- C10H6Cd2O10 [C2/c, No. 15]: r2SCAN+rVV10 H–O nearest-neighbor distance 0.98 Å, H–C nearest-neighbor distance 1.08 Å, C–O nearest-neighbor distance 1.26 Å, shortest C–C distance 1.38 Å, Cd–O nearest-neighbor distance 2.26 Å
- KLi3Fe(C2O4)3 [C2/c, No. 15]: HSE calculated minimum direct band gap 2.77 eV
- Hf2FeIr2CuGa2 [P-4m2, No. 115]: r²SCAN single-crystal elastic constant C11 266 GPa, single-crystal elastic constant C12 110 GPa, single-crystal elastic constant C13 165 GPa, single-crystal elastic constant C33 210 GPa, single-crystal elastic constant C44 74.4 GPa, single-crystal elastic constant C66 28.2 GPa
- Pt8Sn [I4/mmm, No. 139]: r²SCAN DOS at E_F 1.00 per eV per atom
- Cd4Mg3S2Se5 [R3m, No. 160]: GGA-PBEsol V/N 21 Å³/atom
- RaCuSi2O6 [I4/mmm, No. 139]: r²SCAN Cu spin moment magnitude (with SOC) 0.67 Bohr magnetons
- pyridine iodine monochloride [P2_1/m, No. 11]: r2SCAN+rVV10 splitting of the top two valence bands 0.00 eV
- foordite tin niobate(100): r²SCAN surface energy 0.4 J/m²
- GdBi2O4Cl [P4/mmm, No. 123]: r2SCAN and PBEsol static dielectric constant ε_0 27
- gray elemental selenium, +1.6% biaxial strain in the (11-20) plane: r2SCAN+D3(BJ) total energy per atom referenced to zero strain 2.348 meV/atom, average of the two in-plane principal stresses (tension taken as positive) 0.882 GPa
- columbite calcium metaniobate(110): GGA-PBEsol surface energy 0.9 J/m²
- Sr2ZrAlO6 [Fm-3m, No. 225], neutral vacant oxygen site, 30-atom cell: r²SCAN DOS near E_F (about ±0.4 eV) 0.322 states/eV per atom